Computed values

We ran r2SCAN+U+rVV10 on K3Mn2Br5Cl2 [I4/mmm, no. 139] and found that its E_hull is 58 meV per atom and its crystallographic density Dx is 3.20 g/cm3.
We ran r2SCAN+rVV10 on rubidium gold tantalum telluride (Rb2AuTaTe4) [Fddd, no. 70] and found that its E_hull is 4 meV per atom, its atomization energy per atom is 3.69 eV/atom, its crystallographic density Dx is 5.92 g/cm3 and its DFT+SOC formation energy is -0.714 eV/atom.
We ran r2SCAN+rVV10 on Nb3TeBr4Cl3 [P3m1, no. 156] and found that its E_hull is 2 meV per atom, its atomization energy per atom is 4.25 eV/atom, its crystallographic density Dx is 4.80 g/cm3 and its DFT+SOC formation energy is -1.276 eV/atom.
We ran r²SCAN on Sm3AgSiS7 [P63] (remark: 4f levels left out) and found that its E_hull is 0.0 meV per atom and its crystallographic density Dx is 5.23 g/cm3.
When tavorite-type lithium nickel fluorosulfate is calculated with r2SCAN+U, the E_hull is 1 meV per atom and the crystallographic density Dx is 3.47 g/cm3.
We ran r²SCAN on Ag3OsBr2F6 [C2/m, no. 12] and found that its E_hull is 0.0 meV per atom, its atomization energy per atom is 3.45 eV/atom, its crystallographic density Dx is 5.84 g/cm3 and its DFT+SOC formation energy is -1.392 eV/atom.
When barium copper fluoride (Ba2Cu3F10) [C2/m, no. 12] is calculated with r2SCAN+U, the E_hull is 21 meV per atom and the crystallographic density Dx is 5.40 g/cm3.
When KAsH2 [Pmmn, no. 59] is calculated with r²SCAN, the E_hull is 1 meV per atom, the atomization energy per atom is 2.39 eV/atom and the crystallographic density Dx is 2.22 g/cm3.
We ran r²SCAN on Ba2SrTeO6 [C2/m, no. 12] and found that its E_hull is 0.0 meV per atom, its atomization energy per atom is 5.08 eV/atom, its crystallographic density Dx is 6.12 g/cm3 and its DFT+SOC formation energy is -2.555 eV/atom.
When Fr2LaInCl6 [Fm-3m] is calculated with r2SCAN+rVV10, the E_hull is 78 meV per atom, the crystallographic density Dx is 3.99 g/cm3 and the DFT+SOC formation energy is -2.216 eV/atom.
We ran r²SCAN on CsK2Ho(PO4)2 [P-3m1, no. 164] (remark: 4f levels left out) and found that its E_hull is 0.0 meV per atom and its crystallographic density Dx is 4.27 g/cm3.
When AgPH2Se2 [C2/m, no. 12] is calculated with r2SCAN+rVV10, the E_hull is 0.0 meV per atom, the atomization energy per atom is 2.90 eV/atom and the crystallographic density Dx is 4.46 g/cm3.
We ran r2SCAN+U on calcium ferrate(IV) (CaFeO3) [P-1, no. 2] and found that its E_hull is 137 meV per atom and its crystallographic density Dx is 3.73 g/cm3.
When copper cobalt zirconium oxide (Cu3Co4ZrO12) [Im-3, no. 204] is calculated with r2SCAN+U (remark: One compound that might be among its lowest competing phases, Cu5Co19O32 (structure by analogy, space group R3m, with 56 atoms in its primitive cell), went uncalculated, so the energy above the hull may be too low), the E_hull is 77 meV per atom.
We ran r2SCAN+rVV10 on C20H20CoN2O8 [P-1, no. 2] and found that its E_hull is 193 meV per atom, its atomization energy per atom is 5.03 eV/atom and its crystallographic density Dx is 1.78 g/cm3.
When cesium manganese oxide (Cs3MnO3) [P-1, no. 2] is calculated with r2SCAN+U, the E_hull is 0.0 meV per atom and the crystallographic density Dx is 5.02 g/cm3.
When KLiSnS2 [C2/m] is calculated with r2SCAN+rVV10, the E_hull is 34 meV per atom, the atomization energy per atom is 3.52 eV/atom, the crystallographic density Dx is 2.95 g/cm3 and the DFT+SOC formation energy is -1.089 eV/atom.
We ran r²SCAN on Cd3O2F2 [P21/c] and found that its E_hull is 67 meV per atom, its atomization energy per atom is 3.24 eV/atom and its crystallographic density Dx is 6.28 g/cm3.
When SnTa2O6 [C2/m] is calculated with r²SCAN, the E_hull is 108 meV per atom, the atomization energy per atom is 6.66 eV/atom, the crystallographic density Dx is 7.35 g/cm3 and the DFT+SOC formation energy is -2.627 eV/atom.
We ran r2SCAN+U on Mn12O7F17 [P1] and found that its E_hull is 41 meV per atom and its crystallographic density Dx is 4.33 g/cm3.
We ran r2SCAN+rVV10 on francium europium bromide (FrEuBr3) [Cmcm, no. 63] and found that its E_hull is 12 meV per atom, its crystallographic density Dx is 5.35 g/cm3 and its DFT+SOC formation energy is -2.196 eV/atom.
When Na5CuO2(OH)2 [Pnma, no. 62] is calculated with r²SCAN, the E_hull is 0.0 meV per atom, the atomization energy per atom is 3.45 eV/atom and the crystallographic density Dx is 2.60 g/cm3.
When FrHBr2 [C2/c, no. 15] is calculated with r2SCAN+rVV10, the E_hull is 16 meV per atom, the crystallographic density Dx is 4.05 g/cm3 and the DFT+SOC formation energy is -1.110 eV/atom.
When C10H12IN3 [P-1] is calculated with r2SCAN+rVV10, the E_hull is 257 meV per atom, the atomization energy per atom is 4.65 eV/atom, the crystallographic density Dx is 1.82 g/cm3 and the DFT+SOC formation energy is 0.005 eV/atom.
When KSrSmBr6 [P-31c] is calculated with r2SCAN+rVV10 (remark: 4f levels left out), the E_hull is 52 meV per atom and the crystallographic density Dx is 3.72 g/cm3.
When intermetallic Ta2CoIrSn2 [Pm, no. 6] is calculated with r²SCAN, the E_hull is 21 meV per atom, the atomization energy per atom is 6.13 eV/atom, the crystallographic density Dx is 12.66 g/cm3 and the DFT+SOC formation energy is -0.415 eV/atom.
When Y2SCl4 [C2/c, no. 15] is calculated with r²SCAN, the E_hull is 11 meV per atom, the atomization energy per atom is 4.91 eV/atom and the crystallographic density Dx is 3.57 g/cm3.
We ran r²SCAN on KLiP2O6 [P21/c] and found that its E_hull is 9 meV per atom, its atomization energy per atom is 5.08 eV/atom and its crystallographic density Dx is 2.44 g/cm3.
When cesium gallium protactinium bromide (CsGa2PaBr8) [P-1, no. 2] is calculated with r2SCAN+rVV10, the E_hull is 102 meV per atom, the atomization energy per atom is 3.44 eV/atom, the crystallographic density Dx is 4.45 g/cm3 and the DFT+SOC formation energy is -1.315 eV/atom.
We ran r²SCAN on CaSiP2 [P41212, no. 92] and found that its E_hull is 14 meV per atom, its atomization energy per atom is 4.19 eV/atom and its crystallographic density Dx is 2.55 g/cm3.
We ran r2SCAN+rVV10 on strontium gallium antimonide (Sr3GaSb) [C2/m, no. 12] and found that its E_hull is 117 meV per atom, its atomization energy per atom is 3.07 eV/atom, its crystallographic density Dx is 4.19 g/cm3 and its DFT+SOC formation energy is -0.743 eV/atom.
We ran r2SCAN+rVV10 on cesium lutetium cobalt selenide (CsLuCoSe3) [Cmcm, no. 63] and found that its E_hull is 0.0 meV per atom, its atomization energy per atom is 4.51 eV/atom and its crystallographic density Dx is 5.91 g/cm3.